Calculated properties

Calculations on GaInAlN3 (C2/m, #12) with PBEsol yield a static permittivity of 43.
Calculations on Mg4H3F5 (Imm2, #44) with PBEsol yield a static permittivity of 7.